- CuAg₂Al (I4/mmm), using the CuAg₂In cell parameters: HSE06 average DOS within approximately ±0.2 eV of the Fermi level 0.284 states/eV per atom, average electron speed at the Fermi level 12.77 10⁵ m/s
- AgNi2Cl6 (P-31m): r2SCAN+U formation enthalpy -0.81 eV per atom
- TiV₅Au₂ (P4̄m2): r2SCAN unscreened plasma energy of the conduction electrons 2.38 eV, minimum principal-axis bare plasma energy ħω_p,min 1.94 eV, energy of the lowest plasmon mode 13.84 eV, Q_LSP (−ε′/ε″) at 633 nm 0.10, solar absorptance of an opaque sample 38 %, visible light transmittance of a 10 nm film 16 %
- Ti₂RhCu (P4/mmm): r2SCAN density of states at the Fermi energy 0.64 per eV per atom
- SrMgSn (Pnma): r2SCAN size of the Mg NMR quadrupolar coupling CQ 2.45 MHz, highest Mg NQR frequency 0.731 MHz, Vzz at the Sn nucleus 7.52 ×10²¹ V/m², (Vxx − Vyy)/Vzz at the Sn site 0.47
- NiMnIn2O6 (P21/c): r2SCAN+U and PBEsol+U wavenumber of the most intense infrared band 446 cm-1, IIR of the strongest band 1468 km/mol, summed IR intensity ΣI_IR 8130 km/mol, highest LO frequency of the IR-active modes 677 cm-1
- Sc₄HfN₄ (I4/m): r2SCAN dNN(Sc–N) 2.15 Å, dNN(Hf–N) 2.22 Å
- MgV₂O₅ (Cmcm), Mg vacancy (Vac_Mg) diffusion, ion charge: 2, path: the easiest: HSE06 on a learned potential's paths migration barrier 0.96 eV
- Sc₄CoNi₂Ir (R3̄m): r2SCAN formation enthalpy -0.60 eV per atom
- BaY₂O₄ (Pnma), Ba-on-Y antisite defect, on the 4c site with fractional coordinates (0.07, 0.25, 0.39): r2SCAN with HSE06 band edges no. of unpaired e⁻ (charge 0) 1, no. of unpaired e⁻ (charge -1) 0.00
- InGa₃Al₂P₆ (Pmm2): PBEsol (remark: without LO-TO splitting) highest phonon wavenumber at q = 0 (without LO–TO splitting) 444 cm-1
- Cs₂TlAg₂Br₇ (I4/mmm): r2SCAN+rVV10 average Cs Bader charge 0.85 e, average Tl Bader charge 0.76 e, average Ag Bader charge 0.64 e, average Br Bader charge -0.53 e